r²SCAN run on Hg4Hf5N4 (No. 194) finished: magnetic moment = 0.00 μB per atom
r²SCAN run on UCr5P3 (No. 11) finished: magnetic moment = 0.00 μB per atom
r²SCAN run on YFeC (Imma) finished: magnetic moment = 0.00 μB per atom
r²SCAN run on Mn6AlSi (P4/mmm) finished: magnetic moment = 0.38 μB per atom
r²SCAN run on Cu48Sn15Sb (Fmm2) finished: magnetic moment = 0.00 μB per atom
r²SCAN run on BaTi3Ga5 (No. 191) finished: magnetic moment = 0.41 μB per atom
r²SCAN run on Ce2HfGeN5 (No. 36) finished: magnetic moment = 0.09 μB per atom
r²SCAN run on HoWO4Br (No. 2) (remark: 4f moments left out) finished: magnetic moment = 0.00 μB per atom
rVV10 run on TiFe4Ir (No. 216), uniaxial strain ε = -1.2% along [001] finished: magnetic moment = 1.18 μB per atom
r2SCAN+U+rVV10 run on FeZrBr6 (No. 15) finished: magnetic moment = 0.00 μB per atom
r²SCAN run on ScGa2Al (P4/mmm) finished: magnetic moment = 0.00 μB per atom
r²SCAN run on Y2V2O7 (No. 227), under 4.5 GPa pressure finished: magnetic moment = 0.18 μB per atom